r2SCAN gives LiAcOsH6 (P-6m2, hexagonal) a density of states effective mass for electrons of 1.8 m₀, an effective density of states in the conduction band at 300 K of 6.2e+19 per cm³, an energy offset of the second conduction band from the first of 2.61 eV, a hole effective mass m_h* of 2.1 m₀, a valence band DOS mass of 4.9 m₀ and an effective density of states in the valence band at 300 K of 2.7e+20 per cm³. r2SCAN predicts that BePtF6 (R-3, rhombohedral) has a density of states effective mass for electrons of 19 m₀, an effective density of states in the conduction band at 300 K of 2.1e+21 per cm³, an energy offset of the second conduction band from the first of 0.03 eV, a hole effective mass m_h* of 3.6 m₀, a valence band DOS mass of 7.9 m₀ and an effective density of states in the valence band at 300 K of 5.5e+20 per cm³. r2SCAN predicts that KAuO (I4/mmm, tetragonal) has a density of states effective mass for electrons of 1.0 m₀, an effective density of states in the conduction band at 300 K of 2.7e+19 per cm³, an energy offset of the second conduction band from the first of 0.90 eV, a hole effective mass m_h* of 5.2 m₀, a valence band DOS mass of 4.9 m₀ and an effective density of states in the valence band at 300 K of 2.8e+20 per cm³. r2SCAN gives Ag2AlGeS4 (I-4, tetragonal) a density of states effective mass for electrons of 3.9 m₀, an effective density of states in the conduction band at 300 K of 1.9e+20 per cm³, an energy separation to the next conduction band of the same spin of 1.29 eV, a hole effective mass m_h* of 2.0 m₀, a valence band DOS mass of 2.8 m₀ and an effective density of states in the valence band at 300 K of 1.2e+20 per cm³. r2SCAN predicts that Sr2CaBN3 (P4/mmm, tetragonal) has a density of states effective mass for electrons of 0.36 m₀, an effective density of states in the conduction band at 300 K of 5.4e+18 per cm³, an energy offset of the second conduction band from the first of 0.42 eV, a hole effective mass m_h* of 0.86 m₀, a valence band DOS mass of 2.9 m₀ and an effective density of states in the valence band at 300 K of 1.3e+20 per cm³. r2SCAN+U predicts that KCoTeO6 (P312, trigonal) has a density of states effective mass for electrons of 7.2 m₀, an effective density of states in the conduction band at 300 K of 4.8e+20 per cm³, an energy separation to the next conduction band of the same spin of 0.03 eV, an energy distance to the bottom of the conduction band of opposite spin of 0.42 eV, a hole effective mass m_h* of 2.7 m₀ and a valence band DOS mass of 2.7 m₀. r2SCAN gives zirconia (Pbca, orthorhombic) a density of states effective mass for electrons of 1.3 m₀, an effective density of states in the conduction band at 300 K of 3.7e+19 per cm³, an energy offset of the second conduction band from the first of 0.46 eV, a hole effective mass m_h* of 2.1 m₀, a valence band DOS mass of 2.0 m₀ and an effective density of states in the valence band at 300 K of 7.3e+19 per cm³. r2SCAN+U predicts that FePaAsO5 (C2/c) has a density of states effective mass for electrons of 17 m₀, an effective density of states in the conduction band at 300 K of 1.7e+21 per cm³, an energy separation to the next conduction band of the same spin of 0.00 eV, a hole effective mass m_h* of 6.9 m₀, a valence band DOS mass of 6.5 m₀ and an effective density of states in the valence band at 300 K of 4.1e+20 per cm³. r2SCAN predicts that Na2Cd3Si3O10 (C2/c, monoclinic) has a density of states effective mass for electrons of 0.42 m₀, an effective density of states in the conduction band at 300 K of 6.8e+18 per cm³, an energy offset of the second conduction band from the first of 1.41 eV, a hole effective mass m_h* of 4.0 m₀, a valence band DOS mass of 5.9 m₀ and an effective density of states in the valence band at 300 K of 3.6e+20 per cm³. r2SCAN gives CsCuMgF6 (Imma, orthorhombic) a density of states effective mass for electrons of 12 m₀, an effective density of states in the conduction band at 300 K of 1e+21 per cm³, an energy separation to the next conduction band of the same spin of 0.38 eV, a hole effective mass m_h* of 13 m₀, a valence band DOS mass of 18 m₀ and an effective density of states in the valence band at 300 K of 1.9e+21 per cm³. r2SCAN+U predicts that Ba3CaFe2O9 (P63/mmc, hexagonal) has a density of states effective mass for electrons of 10 m₀, an effective density of states in the conduction band at 300 K of 8.1e+20 per cm³, an energy separation to the next conduction band of the same spin of 0.00 eV, a hole effective mass m_h* of 2.8 m₀, a valence band DOS mass of 2.6 m₀ and an effective density of states in the valence band at 300 K of 1e+20 per cm³. r2SCAN+rVV10 gives tunisite (NaCa2Al4(CO3)4(OH)8Cl) a density of states effective mass for electrons of 0.64 m₀, an effective density of states in the conduction band at 300 K of 1.3e+19 per cm³, an energy offset of the second conduction band from the first of 0.26 eV, a hole effective mass m_h* of 6.7 m₀, a valence band DOS mass of 8.8 m₀ and an effective density of states in the valence band at 300 K of 6.5e+20 per cm³. r2SCAN gives CuVO3 (Cm, monoclinic) a density of states effective mass for electrons of 6.9 m₀, an effective density of states in the conduction band at 300 K of 4.5e+20 per cm³, an energy offset of the second conduction band from the first of 0.43 eV, a hole effective mass m_h* of 2.9 m₀, a valence band DOS mass of 4.6 m₀ and an effective density of states in the valence band at 300 K of 2.5e+20 per cm³. r2SCAN predicts that Sr6NbO8 (Fm-3m, cubic) has a density of states effective mass for electrons of 1.6 m₀, an effective density of states in the conduction band at 300 K of 5e+19 per cm³, an energy separation to the next conduction band of the same spin of 0.00 eV, a hole effective mass m_h* of 11 m₀, a valence band DOS mass of 8.3 m₀ and an effective density of states in the valence band at 300 K of 6e+20 per cm³. r2SCAN+rVV10 gives CsGaZrBr6 (P-31c, trigonal) a density of states effective mass for electrons of 20 m₀, an effective density of states in the conduction band at 300 K of 2.2e+21 per cm³, an energy offset of the second conduction band from the first of 0.00 eV, a hole effective mass m_h* of 14 m₀, a valence band DOS mass of 19 m₀ and an effective density of states in the valence band at 300 K of 2.1e+21 per cm³. r2SCAN+rVV10 predicts that Rb2CdP2Se6 (P21/c, monoclinic) has a density of states effective mass for electrons of 1.4 m₀, an effective density of states in the conduction band at 300 K of 4.1e+19 per cm³, an energy offset of the second conduction band from the first of 0.18 eV, a hole effective mass m_h* of 1.4 m₀, a valence band DOS mass of 2.2 m₀ and an effective density of states in the valence band at 300 K of 8.3e+19 per cm³. r2SCAN+rVV10 predicts that Cs3ZnI5 (Pnma) has a density of states effective mass for electrons of 0.51 m₀, an effective density of states in the conduction band at 300 K of 9.1e+18 per cm³, an energy offset of the second conduction band from the first of 0.17 eV, a hole effective mass m_h* of 3.0 m₀, a valence band DOS mass of 2.9 m₀ and an effective density of states in the valence band at 300 K of 1.2e+20 per cm³. r2SCAN+U gives SrNi2V2O8·2H2O (C2/m, monoclinic) a density of states effective mass for electrons of 19 m₀, an effective density of states in the conduction band at 300 K of 2e+21 per cm³, an energy separation to the next conduction band of the same spin of 0.00 eV, a hole effective mass m_h* of 3.2 m₀, a valence band DOS mass of 3.1 m₀ and an effective density of states in the valence band at 300 K of 1.4e+20 per cm³. r2SCAN+rVV10 predicts that C8H6O5Pb (P21/c, monoclinic) has a density of states effective mass for electrons of 3.6 m₀, an effective density of states in the conduction band at 300 K of 1.7e+20 per cm³, an energy offset of the second conduction band from the first of 0.00 eV, a hole effective mass m_h* of 17 m₀, a valence band DOS mass of 15 m₀ and an effective density of states in the valence band at 300 K of 1.4e+21 per cm³. r2SCAN gives ZnBeSe2 (Pmc21, orthorhombic) a density of states effective mass for electrons of 0.30 m₀, an effective density of states in the conduction band at 300 K of 4.2e+18 per cm³, an energy offset of the second conduction band from the first of 0.23 eV, a hole effective mass m_h* of 0.63 m₀, a valence band DOS mass of 0.83 m₀ and an effective density of states in the valence band at 300 K of 1.9e+19 per cm³. r2SCAN gives Fr2GeTe3O12 (R-3m, rhombohedral) a density of states effective mass for electrons of 0.26 m₀, an effective density of states in the conduction band at 300 K of 3.3e+18 per cm³, an energy offset of the second conduction band from the first of 4.43 eV, a hole effective mass m_h* of 2.9 m₀, a valence band DOS mass of 7.4 m₀ and an effective density of states in the valence band at 300 K of 5.1e+20 per cm³. r2SCAN gives germanium(IV) sulfate (R3, rhombohedral) a density of states effective mass for electrons of 0.66 m₀, an effective density of states in the conduction band at 300 K of 1.3e+19 per cm³, an energy offset of the second conduction band from the first of 1.58 eV, a hole effective mass m_h* of 14 m₀, a valence band DOS mass of 14 m₀ and an effective density of states in the valence band at 300 K of 1.3e+21 per cm³. r2SCAN+U predicts that CrSbF4 (Pmn21) has a density of states effective mass for electrons of 4.6 m₀, an effective density of states in the conduction band at 300 K of 2.5e+20 per cm³, an energy separation to the next conduction band of the same spin of 0.00 eV, a hole effective mass m_h* of 1.6 m₀, a valence band DOS mass of 2.1 m₀ and an effective density of states in the valence band at 300 K of 7.4e+19 per cm³. r2SCAN gives Rb2KRuO4 (C2, monoclinic) a density of states effective mass for electrons of 9.2 m₀, an effective density of states in the conduction band at 300 K of 7e+20 per cm³, an energy separation to the next conduction band of the same spin of 0.02 eV, a hole effective mass m_h* of 14 m₀, a valence band DOS mass of 11 m₀ and an effective density of states in the valence band at 300 K of 8.8e+20 per cm³. r2SCAN gives Ra2CdNpO6 (Fm-3m) a density of states effective mass for electrons of 18 m₀, an effective density of states in the conduction band at 300 K of 2e+21 per cm³, an energy separation to the next conduction band of the same spin of 0.00 eV, a valence band DOS mass of 31 m₀, an effective density of states in the valence band at 300 K of 4.3e+21 per cm³ and an energy separation to the next valence band of the same spin of 0.26 eV. r2SCAN predicts that Sm2UN4 (Pbam) has a density of states effective mass for electrons of 5.4 m₀, an effective density of states in the conduction band at 300 K of 3.1e+20 per cm³, an energy offset of the second conduction band from the first of 0.00 eV, a hole effective mass m_h* of 1.4 m₀, a valence band DOS mass of 1.4 m₀ and an effective density of states in the valence band at 300 K of 4e+19 per cm³. r2SCAN+U predicts that Ni5Sb(PO4)6 (R3) has a density of states effective mass for electrons of 4.5 m₀, an effective density of states in the conduction band at 300 K of 2.4e+20 per cm³, an energy separation to the next conduction band of the same spin of 0.14 eV, a hole effective mass m_h* of 31 m₀, a valence band DOS mass of 17 m₀ and an effective density of states in the valence band at 300 K of 1.8e+21 per cm³. r2SCAN+rVV10 predicts that In2GaCl3 (P-1, triclinic) has a density of states effective mass for electrons of 0.69 m₀, an effective density of states in the conduction band at 300 K of 1.4e+19 per cm³, an energy offset of the second conduction band from the first of 0.03 eV, a hole effective mass m_h* of 0.40 m₀, a valence band DOS mass of 0.78 m₀ and an effective density of states in the valence band at 300 K of 1.7e+19 per cm³. r2SCAN+U predicts that GdMn3V4O12 (R-3, rhombohedral) has a density of states effective mass for electrons of 3.0 m₀, an effective density of states in the conduction band at 300 K of 1.3e+20 per cm³, an energy separation to the next conduction band of the same spin of 0.00 eV, an energy distance to the bottom of the conduction band of opposite spin of 0.87 eV, a hole effective mass m_h* of 8.0 m₀ and a valence band DOS mass of 11 m₀. r2SCAN predicts that Y3TaO7 (C2221) has a density of states effective mass for electrons of 1.7 m₀, an effective density of states in the conduction band at 300 K of 5.6e+19 per cm³, an energy offset of the second conduction band from the first of 0.08 eV, a hole effective mass m_h* of 2.0 m₀, a valence band DOS mass of 2.2 m₀ and an effective density of states in the valence band at 300 K of 8e+19 per cm³. r2SCAN predicts that olivine-type LiInGeO4 has a density of states effective mass for electrons of 0.34 m₀, an effective density of states in the conduction band at 300 K of 5e+18 per cm³, an energy offset of the second conduction band from the first of 1.71 eV, a hole effective mass m_h* of 2.4 m₀, a valence band DOS mass of 4.6 m₀ and an effective density of states in the valence band at 300 K of 2.5e+20 per cm³. r2SCAN+rVV10 predicts that C18H18N4O4 (P-1, triclinic) has a density of states effective mass for electrons of 6.4 m₀, an effective density of states in the conduction band at 300 K of 4.1e+20 per cm³, an energy offset of the second conduction band from the first of 0.17 eV, a hole effective mass m_h* of 32 m₀, a valence band DOS mass of 19 m₀ and an effective density of states in the valence band at 300 K of 2.1e+21 per cm³.